Bi₄MgO₈ in P1̄, No. 2 was studied in r2SCAN shifted to the HSE06 gap, where its refractive index n at 45° from [010] (λ = 589 nm) equals 2.71, its n (λ = 589 nm, E at 34° to c) equals 2.93 and its n (λ = 589 nm, E at 12° to a) equals 3.21.
La₂AlCrS₆ in P2₁/c, No. 14 was studied in r2SCAN shifted to the HSE06 gap, where its refractive index at 589 nm nearly normal to the bc plane equals 3.13, its n (λ = 589 nm, E at 5° to c) equals 3.20 and its b-axis refractive index at 589 nm equals 3.27.
Within r2SCAN shifted to the HSE06 gap, CaSb₂H₂F₁₄ in P2₁/c, No. 14 is found to have a refractive index at 589 nm nearly normal to the ab plane of 1.39, a b-axis refractive index at 589 nm of 1.40 and a n (λ = 589 nm, E at 10° to a) of 1.41.
Within r2SCAN+U shifted to the HSE06 gap, rodolicoite (iron phosphate) is found to have a RI at 589 nm (polarization ⊥ c) of 1.74 and a RI at 589 nm (along c) of 1.77. Measurements on FePO4 (heterosite, Pnma) find a refractive index of 1.89 (at 589 nm, middle principal value, natural mineral, may contain Mn). Measurements on FePO4 (phase not stated) find a refractive index of 1.75 (at 589 nm, middle principal value).
BaSr₂AlO₄F in I4/mcm, No. 140 was studied in r2SCAN shifted to the HSE06 gap, where its RI at 589 nm (polarization ⊥ c) equals 1.80 and its RI at 589 nm (along c) equals 1.79.
LiGeBr₃ in R3c, No. 161 was studied in r2SCAN+rVV10 shifted to the HSE06 gap, where its RI at 589 nm (polarization ⊥ c) equals 2.21 and its RI at 589 nm (along c) equals 2.18.
TlBaSBr in R3m, No. 160 was studied in r2SCAN+rVV10 shifted to the HSE06 gap, where its RI at 589 nm (polarization ⊥ c) equals 2.28 and its RI at 589 nm (along c) equals 2.26.
Ag₅Rh₂F₁₂ in C2/m, No. 12 was studied in r2SCAN shifted to the HSE06 gap, where its refractive index n at 7° from [010] (λ = 589 nm) equals 1.11, its refractive index at 589 nm nearly normal to the ab plane equals 2.02 and its n (λ = 589 nm, E at 4° to a) equals 2.94.
Within r2SCAN shifted to the HSE06 gap, AcPuN2Br in P21/m is found to have a b-axis refractive index at 589 nm of 3.00, a n (λ = 589 nm, E at 51° to a) of 2.28 and a n (λ = 589 nm, E at 30° to c) of 2.64.
Rb₂BaSnTe₄ in I4̄2m, No. 121 was studied in r2SCAN+rVV10 shifted to the HSE06 gap, where its RI at 589 nm (polarization ⊥ c) equals 2.86 and its RI at 589 nm (along c) equals 2.94.
Within r2SCAN+rVV10 shifted to the HSE06 gap, Sn₃(BF₄)F₅ in P2₁/c, No. 14 is found to have a b-axis refractive index at 589 nm of 1.74, a n (λ = 589 nm, E at 10° to a) of 1.75 and a n (λ = 589 nm, E at 18° to c) of 1.76.
KBi(SO₄)Cl₂ in P2₁2₁2₁, No. 19 was studied in r2SCAN shifted to the HSE06 gap with spin–orbit coupling, where its refractive index for 589 nm light polarised parallel to the a-axis equals 1.81, its b-axis refractive index at 589 nm equals 1.86 and its RI at 589 nm (along c) equals 1.89.
Within r2SCAN+rVV10 shifted to the HSE06 gap, CsSrTmBr₆ in P312, No. 149 is found to have a RI at 589 nm (polarization ⊥ c) of 1.72 and a RI at 589 nm (along c) of 1.71.
Within r2SCAN+rVV10 shifted to the HSE06 gap, C16H18Se2 in P-1 is found to have a n (λ = 589 nm, E at 19° to a) of 1.88, a refractive index n at 18° from [010] (λ = 589 nm) of 1.89 and a n (λ = 589 nm, E at 45° to c) of 2.04.
Within r2SCAN shifted to the HSE06 gap with spin–orbit coupling, Pb₃GaCl₇ in C2/m, No. 12 is found to have a n (λ = 589 nm, E at 9° to c) of 2.18, a refractive index at 589 nm nearly normal to the bc plane of 2.24 and a b-axis refractive index at 589 nm of 2.30.
Within r2SCAN+U+rVV10 shifted to the HSE06 gap, KPbFe2I8 in P1 is found to have a refractive index n at 31° from [010] (λ = 589 nm) of 2.47, a n (λ = 589 nm, E at 58° to a) of 2.52 and a n (λ = 589 nm, E at 15° to c) of 2.60.